| Compound | Symmetry | Functional | Permittivity at 633 nm (ε1) | Permittivity at 633 nm (ε2) |
|---|---|---|---|---|
| ScMgIn | P63/mmc | r2SCAN | 1.1 | 23 |
| Zr5Sb3As | P63/mcm, #193 | r2SCAN | -5.6 | 17 |
| Mg2Cu3Zn | R-3m, #166 | r2SCAN | -17 | 11 |
| Ni7GeSb2P2 | I4/mmm, #139 | r2SCAN | -10 | 22 |
| NbRhPtCu | I-4m2, #119 | r2SCAN | 10 | 28 |
| Sr2NiO3F | I4mm, #107 | r2SCAN+U | 2.8 | 0.95 |
| Ru2GaAl | Fm-3m, #225 | r2SCAN | -2.4 | 3.4 |
| Sr2Cu4GaSn3 | P-4m2 | r2SCAN | -8.6 | 10 |
| Na3Pd3In2 | P-62m, #189 | r2SCAN | -2.0 | 11 |
| YPd3Ga2 | P6/mmm, #191 | r2SCAN | -5.1 | 12 |
| Sc3CuGa3 | C2/m, #12 | r2SCAN | -1.8 | 14 |
| CaY2GaO | P4/mmm, #123 | r2SCAN | 0.07 | 22 |